Calculated properties

- monoclinic Ti8CN3 in P2/m: GFN1-xTB (tight binding) (remark: doubtful: it relaxed to a cell whose proportions differ from the given one's by over 8%) unit-cell volume 148.1 Å³, number of atoms in the cell 12
- Co2Pd5Pt5 in C2/m: DFT (r2SCAN) unit cell volume (Z = 2) 350.4 Å³
- CoZr7O16 in P1: DFT (r2SCAN) cell volume (24 atoms) 280.1 Å³, volume per atom 11.67 Å³
- rhombohedral Mg3Zn2O5 in R-3m: PET-OMAD-S (machine-learned potential) unit cell volume (hexagonal axes) 285.2 Å³, number of formula units Z 3, volume per atom 9.508 Å³